Simulation summary

BeS2Zn (R3m, no. 160) / DFT (LDA) / conventional cell volume (hexagonal axes) 194.2 Å³ / number of atoms in the cell 12 / volume per atom 16.18 Å³
ordered Mg0.5Cd0.5O (Pmmn, no. 59) / SevenNet-0+D3(BJ) (machine-learned potential) / conventional cell volume (8 atoms) 91.24 Å³
CrF5OV (P1, no. 1) / PBE+U / conventional cell volume (24 atoms) 317.0 Å³ / volume per atom 13.21 Å³
Al2Hf6Pt (P-62m, no. 189) / DFT-PBEsol / conventional cell volume 177.2 Å³ / number of formula units Z 1 / volume per atom 19.69 Å³
WNi3Zn2 (P4/mmm) / DFT-PBEsol / conventional cell volume (6 atoms) 71.84 Å³ / volume per atom 11.97 Å³
CdMg6O7 (Immm, no. 71) / PET-OMAD-S (machine-learned potential) / conventional cell volume (28 atoms) 279.4 Å³ / volume per atom 9.980 Å³
ordered Hf0.5Zr0.5O2 (Cmmm, no. 65) / r²SCAN+D3(BJ)-ATM / conventional cell volume 151.9 Å³ / number of atoms in the cell 12
Fe2O7Yb2 (Fd-3m, no. 227) / r²SCAN+U / conventional cell volume (Z = 8) 978.6 Å³